Calculated properties

compound	space group	method	volume of the conventional unit cell (hexagonal axes, 30 atoms) [Å³]	volume per atom [Å³]
Bi3AlSe6	R3m	GFN1-xTB (tight binding)	732.8	24.43